Computed values

HSE06 predicts that a (010)-oriented surface of Al2 In3 N2 P3 in Imm2 (5.8 Å film) has a mean distance to the nearest neighbour of 2.225 Å, a distance between the film's outermost nuclei of 4.529 Å and a shortest distance between two atoms of 1.951 Å.

r2SCAN gives BaTi2O5 (barium dititanate) in Pnma (+1.5% biaxial strain in the (100) plane, other dimensions held) a mean distance to the nearest neighbour of 1.948 Å, a shortest distance from O to its first shell of neighbours of 1.748 Å and a longest distance from O to its first shell of neighbours of 2.033 Å.

r2SCAN gives a (010)-oriented surface of Au3 La3 Y2 in Immm (8.0 Å film) a mean distance to the nearest neighbour of 3.079 Å, a distance between the film's outermost nuclei of 5.743 Å and a shortest distance between two atoms of 2.968 Å.

r2SCAN gives Al5 As3 Ga1 N3 in P3m1 (on the lattice of GaAl5N3P3) a mean distance to the nearest neighbour of 2.028 Å and a mean distance from the As site to its 4 nearest neighbours of 2.305 Å.

r2SCAN gives CrB-type NbB in Cmcm (+1.6% biaxial strain in the (001) plane, other dimensions held) a mean distance to the nearest neighbour of 2.157 Å, a shortest distance from B to its first shell of neighbours of 1.882 Å and a longest distance from B to its first shell of neighbours of 1.882 Å.

PBEsol gives a film with its surfaces parallel to the (100) planes of Au1 Ba1 Ni1 Sn2 (about 9 Å thick (on the ordered crystal's own axes), with Ge for the outermost Sn) a mean distance to the nearest neighbour of 2.698 Å, a height between the outermost atoms of 7.149 Å and a distance from a replaced site to the nearest atom of the rest of the film of 2.368 Å.

PBEsol predicts that CrC in Cmcm (on the lattice of CrB) has a mean distance to the nearest neighbour of 1.922 Å and a mean distance from the C site to its 2 nearest neighbours of 1.986 Å.

r2SCAN predicts that a (100)-oriented surface of In2 Pt1 Sc1 in I4/mmm (11.2 Å film) has a mean distance to the nearest neighbour of 2.851 Å, a distance between the film's outermost nuclei of 9.567 Å and a shortest distance between two atoms of 2.656 Å.

r2SCAN predicts that Br2 Cl4 K1 Mo1 Rb1 in C2 (+2.4% uniaxial strain along [001], other dimensions held) has a mean distance to the nearest neighbour of 2.676 Å, a shortest distance from Rb to its first shell of neighbours of 3.527 Å and a longest distance from Rb to its first shell of neighbours of 3.754 Å.

r2SCAN gives a (110)-oriented surface of Al1 Cu1 Ni1 Zr1 in F-43m (4.3 Å film) a mean distance to the nearest neighbour of 2.445 Å, a distance between the film's outermost nuclei of 2.456 Å and a shortest distance between two atoms of 2.415 Å.

PBEsol predicts that a (010) film of SiS2 (about 12 Å thick, with Se for the outermost S) has a mean distance to the nearest neighbour of 2.117 Å, a height between the outermost atoms of 11.15 Å and a distance from a replaced site to the nearest atom of the rest of the film of 2.079 Å.

r2SCAN predicts that the (100) surface of Y4CSn2 in I4/mmm (7.1 Å film) has a mean distance to the nearest neighbour of 2.658 Å, a distance between the film's outermost nuclei of 5.243 Å and a shortest distance between two atoms of 2.375 Å.